First-principles data

compound & symmetry & functional & result \\
\hline
MgZrMn$_{2}$Ge$_{2}$ & P4mm & r2SCAN & energy above hull 70 meV/atom; cohesive energy 4.04 eV/atom; states at Fermi level 0.26 per eV per atom; unenhanced Sommerfeld coefficient 3.66 mJ/(mol K²); density 5.93 g/cm³ \\
Li4Y3ThS8 & R-3m & r2SCAN & energy above hull 36 meV/atom; cohesive energy 5.06 eV/atom; states at Fermi level 0.23 per eV per atom; unenhanced Sommerfeld coefficient 8.6 mJ/(mol K²); density 3.93 g/cm³; formation energy with spin-orbit coupling -2.046 eV/atom \\